Li2ZnSiS2Te2 [C2]; PET-OMat-S (machine-learned potential); unit cell volume 381.2 Å³; number of formula units Z 2; volume per atom 23.82 Å³
Rh3Zn [Imm2]; PET-MAD-S 1.6 (machine-learned potential); unit cell volume (Z = 2) 108.8 Å³